{"formula": "RbK2InSb2", "sg": "Ibam", "xc": "r2SCAN+rVV10", "atomic volume [Å³/atom]": 40.9}
{"formula": "C18H16N2PtS2", "sg": "Cc", "xc": "r2SCAN+rVV10", "atomic volume [Å³/atom]": 10.1}